Calculated properties

derived from our DFT code (r²SCAN) and from the RPA on formation and cohesion (on r²SCAN's orbitals) gives hematite (diiron trioxide) a RPA correction to the DFT formation energy of -0.012 eV atom⁻¹.
derived from ABINIT (r²SCAN) and from the RPA on formation and cohesion (on r²SCAN's orbitals) predicts that chalcopyrite copper thiogallate has a RPA correction to the DFT formation energy of -0.03 eV atom⁻¹.